First-principles data

With r2SCAN+U, we obtain for SrMnSi2O6 in C2/c a calculated least direct gap slope with log volume of -0.55 eV, a log moment slope with log volume of 0.06 and a hydrostatic bulk modulus of 114 GPa. Calculations on InBiS2 in P2_1/m, #11 with r2SCAN+rVV10 yield a calculated least direct gap slope with log volume of -1.22 eV and a hydrostatic bulk modulus of 34.8 GPa. With r²SCAN, we obtain for Cd3Se3O10 in P2_1, #4 a calculated least direct gap slope with log volume of -1.36 eV and a hydrostatic bulk modulus of 48.2 GPa. Calculations on SnPtTh in F-43m, #216 with r²SCAN yield a calculated least direct gap slope with log volume of -4.27 eV and a hydrostatic bulk modulus of 117 GPa. Calculations on tungsten trioxide in P-42_1m, #113 with r²SCAN yield a calculated least direct gap slope with log volume of 1.98 eV and a hydrostatic bulk modulus of 133 GPa. In the lab, WO3 (P21/c) shows a bulk modulus of 27 GPa. Calculations on CuSb3P6O24 in R3, #146 with r²SCAN yield a calculated least direct gap slope with log volume of -4.20 eV, a log moment slope with log volume of 0.02 and a hydrostatic bulk modulus of 73.7 GPa.